Formula	Symmetry	Method	Formation energy relative to the convex hull [meV/atom]	Cohesive energy (E_coh) [eV per atom]	N(EF) [per eV per atom]	Bare Sommerfeld coefficient [mJ/(mol K²)]	Crystal density [g/cc]
Fe11Si	Cmmm, no. 65	r²SCAN	2	4.75	0.63	18.0	7.68